{"compound": "Nb4Ni3PtSi8", "space_group": "I-42m, tetragonal", "method": "SOGGA", "unit-cell volume (32 atoms) [Å³]": 440.1}
{"compound": "Mg5PbSSe5", "space_group": "R3, rhombohedral", "method": "r2SCAN meta-GGA", "unit-cell volume (hexagonal axes, 36 atoms) [Å³]": 980.6}
{"compound": "Sc2WC2", "space_group": "C2/c", "method": "DFT (PBEsol)", "unit-cell volume [Å³]": 273.2, "number of formula units Z": 4}
{"compound": "AlAs2BaO8", "space_group": "P-3m1, trigonal", "method": "HSE06 hybrid DFT", "unit-cell volume (Z = 1) [Å³]": 178.6}